{"compound": "PrNi5", "space_group": "P6/mmm", "method": "rev-vdW-DF2", "remark": "4f moments left out", "total spin moment [μB per formula unit]": 1.39}
{"compound": "VWSe2Te2", "space_group": "P3m1", "method": "DFT-LDA", "remark": "another spin order may be lower", "total magnetization [μB per formula unit]": 0.60}
{"compound": "TlCdVO4", "space_group": "Cmcm", "method": "r2SCAN meta-GGA", "total spin moment [μB per formula unit]": 0.00}
{"compound": "Eu2GaAl3", "space_group": "R-3m", "method": "r2SCAN meta-GGA", "remark": "other calculations of this phase find no net moment", "total spin moment [μB/formula unit]": 14.13}
{"compound": "BaMn3O4", "space_group": "Fm-3m", "method": "r2SCAN meta-GGA", "total magnetic moment [μB per formula unit]": 9.03}
{"compound": "NaBF4", "space_group": "I41/a", "method": "r2SCAN meta-GGA", "total magnetization [μB per formula unit]": 0.00}
{"compound": "Ba7Cu8HgSi16O48", "space_group": "C2", "method": "HSE06 hybrid DFT", "remark": "the magnetic order is undecided", "total magnetic moment [μB per formula unit]": 0.00}
{"compound": "MgInVS4", "space_group": "Imma", "method": "r2SCAN meta-GGA", "total magnetic moment [μB/formula unit]": 0.00}
{"compound": "LaCuCoGe2", "space_group": "I-4m2", "method": "RPBE", "net moment m per formula unit [μB]": 1.09}
{"compound": "Li2WSe4", "space_group": "I-42m", "method": "r2SCAN meta-GGA", "total magnetic moment per formula unit [μB]": 0.00}
{"compound": "KCd4Bi3", "space_group": "P4/mmm", "method": "r2SCAN meta-GGA", "net moment per formula unit [μB]": 0.00}
{"compound": "Fe5CoRh2", "space_group": "I4/mmm", "method": "r2SCAN meta-GGA", "total magnetic moment [μB per formula unit]": 18.75}
{"compound": "Tl6SeS2", "space_group": "P31m", "method": "r2SCAN+rVV10", "magnetic moment [μB/formula unit]": 0.00}
{"compound": "Cu3(NH3)4Br4", "space_group": "I4/m", "method": "r2SCAN meta-GGA", "remark": "the magnetic order is undecided", "net moment per formula unit [μB]": 0.00}
{"compound": "CuS2", "space_group": "P-3", "method": "r2SCAN meta-GGA", "total spin moment per formula unit [μB]": 0.00}
{"compound": "LiNd2O3H", "space_group": "Immm", "method": "PBEsol+SOC", "remark": "other calculations of this phase find no net moment", "net magnetic moment [μB/formula unit]": 5.90}
{"compound": "NbSCl3", "space_group": "C2/c", "method": "PBE+D3", "total spin moment [μB/formula unit]": 0.00}
{"compound": "NaCoCrO4", "space_group": "Pmmn", "method": "r2SCAN meta-GGA", "remark": "another spin order may be lower", "magnetic moment [μB per formula unit]": 2.00}
{"compound": "Bi2RuAlO6", "space_group": "R-3", "method": "GGA-PBE", "remark": "another spin order may be lower", "total magnetic moment [μB per formula unit]": 0.99}
{"compound": "Mn8Ga2Al7Sn", "space_group": "Cmcm", "method": "r2SCAN meta-GGA", "net moment [μB/formula unit]": 0.00}
{"compound": "MnGaAl3", "space_group": "Imma", "method": "r2SCAN meta-GGA", "total magnetization [μB per formula unit]": 0.00}
{"compound": "Ca5Y3Te8", "space_group": "P4/mmm", "method": "r2SCAN+rVV10", "net moment m per formula unit [μB]": 0.00}
{"compound": "MgInSn4", "space_group": "Pmmm", "method": "r2SCAN meta-GGA", "total magnetization [μB per formula unit]": 0.00}
{"compound": "Hf4CrCN4", "space_group": "I4mm", "method": "GGA-PBEsol", "remark": "another spin order may be lower", "magnetic moment [μB/formula unit]": 2.75}
{"compound": "BiTi6S13F", "space_group": "R3", "method": "HSE06+D3", "magnetic moment [μB/formula unit]": 0.00}
{"compound": "CaRh2GaSi", "space_group": "I4mm", "method": "r2SCAN+rVV10", "magnetic moment [μB per formula unit]": 0.00}
{"compound": "Ti2V4Ga3N3", "space_group": "C2/c", "method": "r2SCAN meta-GGA", "total magnetic moment [μB per formula unit]": 0.00}
{"compound": "RbFeSiO4", "space_group": "Pna21", "method": "r2SCAN+U", "total magnetic moment [μB/formula unit]": 0.00}
{"compound": "CrTeI", "space_group": "P3m1", "method": "r2SCAN+rVV10", "remark": "the magnetic order is undecided", "net magnetic moment [μB/formula unit]": 3.0}
{"compound": "GaNbO4", "space_group": "I41md", "method": "r2SCAN meta-GGA", "total spin moment per formula unit [μB]": 0.00}
{"compound": "SmPtSb", "space_group": "F-43m", "method": "r2SCAN meta-GGA", "remark": "4f moments left out", "total spin moment [μB per formula unit]": 0.00}
{"compound": "Ba3Mg3CuHg2", "space_group": "P-62m", "method": "GGA-PBEsol", "total magnetic moment [μB per formula unit]": 0.00}